Calculated properties

[r2SCAN+rVV10] KNb(BO₃)₂ [R-3]: energy of formation = -2.71 eV/atom